1. CaLa$_{2}$Ru [P2$_{1}$/m, No. 11]: r²SCAN shear modulus of elasticity 11.2 GPa, E 29.4 GPa, Poisson's ratio (μ) 0.31, density 5.08 g/cm3, bulk modulus (K) 24.4 GPa, universal anisotropy index (5G_V/G$_{R}$ + K$_{V}$/K$_{R}$ − 6) 2.5
2. Cs2(C6HO4Cl2)2(C6H2O4Cl2)·6H2O [P-1]: r²SCAN+rVV10 shear modulus of elasticity 10.4 GPa, E 26.8 GPa, Poisson's ratio (μ) 0.29, density 2.37 g/cm3, bulk modulus (K) 20.3 GPa, universal anisotropy index (5G_V/G$_{R}$ + K$_{V}$/K$_{R}$ − 6) 2.2
3. RhB [P6$_{3}$/mmc, No. 194]: r²SCAN shear modulus of elasticity 114 GPa, E 302 GPa, Poisson's ratio (μ) 0.33, density 9.35 g/cm3, bulk modulus (K) 292 GPa, universal anisotropy index (5G_V/G$_{R}$ + K$_{V}$/K$_{R}$ − 6) 0.93
4. HgAl$_{2}$SiO$_{6}$ [C2, No. 5]: r²SCAN shear modulus of elasticity 69 GPa, E 178 GPa